r²SCAN gives Mg₆Ag₅In in Immm a mean Bader atomic volume of magnesium of 6.4 Å^3, a mean Bader atomic volume of silver of 30.5 Å^3 and a mean Bader atomic volume of indium of 33.0 Å^3.